crystal, space group, case, functional, remark, result
CuPt9Nb2, P4/mmm, -, r2SCAN, -, R(450 nm) 62 %; R(550 nm) 65 %; R(633 nm) 63 %; R(650 nm) 63 %
a-(Ta2O5)0.65(Al2O3)0.35, -, -, r²SCAN+rVV10, a learned potential made the glass, average Born effective charge of Al 3.18 e; average Born effective charge of O -2.27 e; average Born effective charge of Ta 5.83 e
Mn2NiSe5, Cmcm, -, r²SCAN+rVV10, -, largest magnetic moment from the spin density integrated over an atomic sphere 3.26 μB; energy of the lowest competing magnetic order relative to the lowest altermagnetic order -83 meV per magnetic atom
SrLa2Pd9, R-3m, -, r2SCAN, "metallic, and in good metals electrons carry most of the heat", bulk-to-shear modulus ratio 3.60; longitudinal wave velocity 4.10 km/s; shear-wave speed c_s 1.85 km/s; Debye velocity 2.08 km/s; Θ_D 231 K; minimal lattice thermal conductivity (k_min) 0.60 W m-1 K-1
Ti3B2O, C2/c, -, r²SCAN+D3(BJ)-ATM, -, DOS within ~0.4 eV of E_F 0.243 states/eV per atom; energy relative to the ordered C2/m structure -19.20 meV atom⁻¹
Ir4RhLa2Ge3, P-4m2, -, r2SCAN, -, average volume of lanthanum atoms by Bader partitioning 20.0 Å³; average volume of rhodium atoms by Bader partitioning 17.0 Å³; average volume of iridium atoms by Bader partitioning 21.5 Å³; average volume of germanium atoms by Bader partitioning 14.6 Å³
ordered AlSb0.5As0.5, I-42d, "As self-interstitial, in the growth that favours it most", r²SCAN+rVV10 with HSE06 band edges, -, formation energy in the +2 charge state with the Fermi level at the valence band maximum 2.77 eV; formation energy in the +1 charge state with the Fermi level at the valence band maximum 2.89 eV; formation energy in the 0 charge state with the Fermi level at the valence band maximum 3.57 eV; formation energy in the -1 charge state with the Fermi level at the valence band maximum 4.40 eV
MoBaON2, C2221, -, HSE06 + SOC, -, "S (undoped, 900 K) -619 μV/K"
CsFeCl3·2H2O, Pcca, -, r²SCAN+U, -, Curie–Weiss θ -5.0 K
film of rock-salt magnesium oxide (100) on cubic ScNiSb(110), -, -, r²SCAN+rVV10 with HSE06 band edges, -, valence band offset (MgO relative to ScNiSb) -4.11 eV; conduction band offset (MgO relative to ScNiSb) 2.23 eV
PdMoZr6, I4/mmm, -, r2SCAN, -, volume-specific absorption cross-section σ_abs/V of a small sphere in H₂O (400–700 nm) 13 μm²/μm³; volume-specific absorption cross-section σ_abs/V of a small sphere in H₂O (700–1350 nm) 4.4 μm²/μm³
NiSrLi2H6, C2/m, -, r2SCAN, -, directionally averaged high-frequency permittivity 4.70; mean static relative permittivity ε_s 13.6; average polar optical phonon energy ħω_po 48 meV; average phonon energy ⟨ħω⟩ 87 meV
Rb2Cd2Se2S, C2/m, -, r²SCAN+rVV10, -, energy above the hull (EAH) 16 meV atom⁻¹; cohesive energy per atom 2.90 eV atom⁻¹; density 4.53 g cm⁻³
Ga3Ag5Ca2, Cmc21, -, r2SCAN, -, average Bader charge of Ca 1.39 e; average Bader charge of Ag -0.50 e; average Bader charge of Ga -0.09 e
Fr6Te2S, P-62m, -, r²SCAN+rVV10, -, density 6.11 g cm⁻³; energy relative to competing phases 6 meV atom⁻¹
AlCoFe7Nb3, P3m1, -, r2SCAN, -, total magnetic moment per atom 1.37 μ_B/atom